Calculated properties

Calculations on Sc2Rh2Ga3Al (space group Cm) with r2SCAN yield a reflectance (450 nm) of 46 %, a reflectance (550 nm) of 49 %, a reflectance (633 nm) of 55 % and a reflectance (650 nm) of 56 %.

Calculations on Mg4PtAu3 (space group No. 123) with r2SCAN yield a reflectance (450 nm) of 81 %, a reflectance (550 nm) of 84 %, a reflectance (633 nm) of 85 % and a reflectance (650 nm) of 84 %.

Calculations on La3Si4 (space group No. 71) with r2SCAN yield a reflectance (450 nm) of 37 %, a reflectance (550 nm) of 48 %, a reflectance (633 nm) of 49 % and a reflectance (650 nm) of 49 %.

With r2SCAN, we obtain for La3Pd4Sb4 (space group Immm) a reflectance (450 nm) of 41 %, a reflectance (550 nm) of 43 %, a reflectance (633 nm) of 47 % and a reflectance (650 nm) of 48 %.

With r2SCAN, we obtain for LaPd2Bi (space group No. 59) a reflectance (450 nm) of 37 %, a reflectance (550 nm) of 40 %, a reflectance (633 nm) of 49 % and a reflectance (650 nm) of 51 %.

With r2SCAN+rVV10, we obtain for NiRh3Se8 (space group No. 12) a reflectance (450 nm) of 50 %, a reflectance (550 nm) of 51 %, a reflectance (633 nm) of 50 % and a reflectance (650 nm) of 51 %.

With r2SCAN, we obtain for BaIr2Zn2B (space group No. 123) a reflectance (450 nm) of 43 %, a reflectance (550 nm) of 41 %, a reflectance (633 nm) of 40 % and a reflectance (650 nm) of 39 %.

Calculations on RhZn2Ge (space group No. 194) with r2SCAN yield a reflectance (450 nm) of 53 %, a reflectance (550 nm) of 50 %, a reflectance (633 nm) of 47 % and a reflectance (650 nm) of 47 %.